DFT results

Within r2SCAN, CeHf3O8 in P-1 (at 300 K) is found to have a κ<sub>ph</sub> of 3.3 W/mK, a lattice contribution to thermal conductivity in the isotopically pure limit of 3.3 W/mK, a phonon thermal conductivity for a grain size of 100 nm of 2.7 W/mK, a lattice thermal diffusivity of 1.3 mm²/s, an isochoric heat capacity per unit volume of 2.64 MJ/(m³ K) and a C<sub>v</sub>-weighted anharmonic phonon linewidth as % of frequency of 2.8.